Within PBEsol+DMFT, orthorhombic V4N3 in Fmmm is found to have a γ of 16.275 mJ/(mol K²).
Within PBEsol+DMFT, Mg2CoAl in P63/mmc is found to have a γ of 10.872 mJ/(mol K²).
A (110) slab of cubic RuTi3 in Fm-3m (4.4 Å film) was studied in PBEsol+DMFT, where its γ equals 35.608 mJ/(mol K²).
Within PBEsol+DMFT, cubic AuTi3N in Pm-3m (+2% biaxial strain in the (001) plane) is found to have a γ of 23.490 mJ/(mol K²).
Within PBEsol+DMFT, a (110) slab of cubic GaRhFeZr in F-43m (8.6 Å film) is found to have a γ of 22.652 mJ/(mol K²).
tetragonal Nb2Ti2N3 in I4/mmm was studied in PBEsol+DMFT, where its γ equals 8.736 mJ/(mol K²).
Within PBEsol+DMFT, tetragonal Ru2GaV in P4/mmm is found to have a γ of 4.720 mJ/(mol K²).
Within PBEsol+DMFT, Pd3Ag2Sb in P2/m (remark: doubtful: differences from other cells or methods may come from unequal k-meshes, smearings or other settings) is found to have a γ of 7.446 mJ/(mol K²).
Ni2Ga2Sn in P-3m1 (-1.5% biaxial strain in the (0001) plane) was studied in PBEsol+DMFT, where its γ equals 3.080 mJ/(mol K²).
Within PBEsol+DMFT, NbTaCo10 in P312 (at 1.5 GPa) is found to have a γ of 96.10 mJ/(mol K²).
Within PBEsol+DMFT, IrCo5Ni in Cmcm is found to have a γ of 69.951 mJ/(mol K²).
orthorhombic WTi2Si6 in C222 was studied in PBEsol+DMFT, where its γ equals 5.859 mJ/(mol K²).
CaCo2SiSb in I4mm (+2.4% biaxial strain in the (001) plane, other dimensions held) was studied in PBEsol+DMFT, where its γ equals 12.725 mJ/(mol K²).
orthorhombic FeWLa in Imma was studied in PBEsol+DMFT, where its γ equals 11.010 mJ/(mol K²).
Within PBEsol+DMFT, orthorhombic NbSi2C3 in Imm2 is found to have a γ of 6.282 mJ/(mol K²).
cubic SnInNb6 in Pm-3 was studied in PBEsol+DMFT, where its γ equals 42.136 mJ/(mol K²).
MnRu in P4/mmm was studied in PBEsol+DMFT, where its γ equals 21.26 mJ/(mol K²).
rhombohedral Rh3ReCa2 in R-3m was studied in PBEsol+DMFT, where its γ equals 8.208 mJ/(mol K²).
orthorhombic Ga3Co6NbTi2 in Immm was studied in PBEsol+DMFT, where its γ equals 78.28 mJ/(mol K²).
A (11-20) slab of rhombohedral Co4RhIr3 in R3m (4.0 Å film) was studied in PBEsol+DMFT, where its γ equals 158.56 mJ/(mol K²).
Within PBEsol+DMFT, hexagonal Ni2ZrGe in P63/mmc is found to have a γ of 9.552 mJ/(mol K²).
Within PBEsol+DMFT, tetragonal ordered LaCr2Si1.5Ge0.5C in I4mm is found to have a γ of 34.362 mJ/(mol K²).
Within PBEsol+DMFT, tetragonal Ir2Nb2Mg in P4/mbm is found to have a γ of 9.915 mJ/(mol K²).
Within PBEsol+DMFT, Ti2Te in P63/mmc is found to have a γ of 5.742 mJ/(mol K²).
orthorhombic chromium tetraboride (CrB4) in Immm (-1.6% uniaxial strain along [100]) was studied in PBEsol+DMFT, where its γ equals 1.020 mJ/(mol K²).
Within PBEsol+DMFT, rhombohedral Co3RuNb2 in R-3m is found to have a γ of 32.130 mJ/(mol K²).
Within PBEsol+DMFT, orthorhombic triiron boride (Fe3B) in Pnma is found to have a γ of 43.92 mJ/(mol K²).
Within PBEsol+DMFT, FeO2 in P42/mnm (remark: not the ground state; doubtful: differences from other cells or methods may come from unequal k-meshes, smearings or other settings) is found to have a γ of 64.20 mJ/(mol K²).
cubic Ni7Si in Fm-3m was studied in PBEsol+DMFT, where its γ equals 65.856 mJ/(mol K²).
tetragonal Al3MoSc4 in I4/mmm was studied in PBEsol+DMFT, where its γ equals 7.848 mJ/(mol K²).
trigonal Co10WNb in P312 was studied in PBEsol+DMFT, where its γ equals 88.36 mJ/(mol K²).
Within PBEsol+DMFT, tetragonal CrZr8 in I4/mmm is found to have a γ of 38.160 mJ/(mol K²).